Simulation summary

1. N₅Sr₂W₂ [C2/m]: MS-PBEl N(E) within ~0.2 eV of EF 0.147 states/eV per atom
2. LaPdSi [P6₃/mmc]: PBEsol N(E) within ~0.2 eV of EF 0.919 states/eV per atom, GH 31.24 GPa, E_VRH 84.82 GPa, elastic stiffness constant C11 162.9 GPa, elastic stiffness constant C12 101.5 GPa, elastic stiffness constant C13 69.83 GPa
3. CoLa₂Ru₃ [R-3m]: r²SCAN N(E) within ~0.2 eV of EF 0.813 states/eV per atom, electron spin polarization in an energy window around EF -29.34 %, highest spin magnetic moment among all atomic sites 1.688 μB
4. Ga₄NiPt₂Y [R-3m]: LDA N(E) within ~0.2 eV of EF 0.429 states/eV per atom